Simulation summary

formula & symmetry & system & theory & remark & result \\
\hline
Ba2FeO3F & P4/nmm & - & DFT-r2SCAN & - & Neel temperature 335 K; mean field temperature 750 K; Curie Weiss temperature -700 K; magnon bandwidth 83 meV; fastest magnon speed 34 km/s \\
Ac2Si2O7 & P2_1/c & - & DFT-r2SCAN & - & shear modulus 38 GPa; Young's modulus 100 GPa \\
SrTeO3 & R-3 & temperature: 300, mass of: Sr, mass: 40.1 & Boltzmann equation in r²SCAN, with Sr's mass set to 40.1 & - & share of the lattice thermal conductivity that is tunnelling between modes at 300 K by the Boltzmann equation in r2SCAN, with one element's mass changed 42.71 %; share of the heat-carrying phonons' scattering that is by four-phonon collisions at 300 K by the Boltzmann equation in r2SCAN, with one element's mass changed 32.8 %; free path beyond which half of the heat is carried at 300 K by the Boltzmann equation in r2SCAN, with one element's mass changed 11.6 nm; lattice thermal conductivity along a at 300 K by the Boltzmann equation in r2SCAN, with one element's mass changed 1.01 W/(m K); lattice thermal conductivity along b at 300 K by the Boltzmann equation in r2SCAN, with one element's mass changed 1.01 W/(m K); lattice thermal conductivity along c at 300 K by the Boltzmann equation in r2SCAN, with one element's mass changed 1.09 W/(m K) \\
Mn3PtGa2 (10-12) surface & P-6m2 & - & DFT-r2SCAN & - & surface energy 1.28 J/m² \\
SrYAgSe3 & P2_1/m & - & r²SCAN+rVV10 & - & formation energy -1.76 eV per atom \\
In2HfF6 & P-3m1 & - & DFT-r2SCAN & - & r2SCAN gap without the coupling 1.10 eV \\
RbLi2Ga2(BO3)3 & P2/c & at 300 K & DFT-r2SCAN & - & cubic forces at classical thermal displacements percent of harmonic 15 \\
TaRu & Cmmm & 99Ru Mössbauer resonance & DFT-r2SCAN & - & isomer shift against Ru metal (Ru) 0.01 mm/s; quadrupole coupling (Ru) -0.14 mm/s; field gradient Vzz (Ru) -1.76 ×10²¹ V/m²; field gradient's asymmetry (Ru) 0.26 \\
Sr2FeSbO6 & I4/m & - & DFT-HSE06 & - & computed least direct gap 3.59 eV; computed band gap with spin-orbit coupling 3.46 eV \\
Zr5Rh6In & Immm & - & DFT-r2SCAN & - & unscreened plasma energy of free electrons 3.16 eV; least unscreened plasma energy over polarisations 2.48 eV; lowest plasmon 12.14 eV; sunlight absorbed by an opaque piece 44 %; daylight through a 10 nm film 32 %; width of hyperbolic range 0.00 eV \\
spinel Ni2GeO4 & - & - & the spin-polarised Bethe-Salpeter equation (on G0W0's levels from HSE06) & - & energy of the lowest d-d exciton by the Bethe-Salpeter equation 0.94 eV \\
double perovskite Sr2DySbO6 & - & - & DFT-r2SCAN & - & vibrational free energy (50 K) 57 meV/atom; vibrational free energy (100 K) 55 meV/atom; vibrational free energy (200 K) 43 meV/atom; vibrational free energy (298 K) 23 meV/atom; vibrational free energy (600 K) -76 meV/atom; vibrational free energy (1000 K) -264 meV/atom \\
BaSr2Te3 & Immm & - & r²SCAN+rVV10 & - & electron mass (along a) 0.36 m_e; electron mass (along c) 0.37 m_e; electron mass (along b) 0.38 m_e \\
TlHfS2F (010) surface & P2_1/m & d_slab = 3.6 Å & DFT-HSE06 & - & surface energy 0.32 J/m² \\
Y2Au3Al4Sn & P-4m2 & - & DFT-r2SCAN & metallic, and in good metals electrons carry most of the heat & bulk over shear modulus 2.83; longitudinal sound speed 4.28 km/s; transverse sound speed 2.10 km/s; mean sound speed 2.36 km/s; Debye temperature 258 K; minimum lattice thermal conductivity 0.64 W/(m K) \\
Cu2Al2Te3S & C2 & holes & r²SCAN + SOC & - & highest power factor over relaxation time (300 K) 9.9 ×10¹⁰ W/(m K² s); highest power factor over relaxation time (600 K) 31 ×10¹⁰ W/(m K² s); highest power factor over relaxation time (900 K) 49 ×10¹⁰ W/(m K² s) \\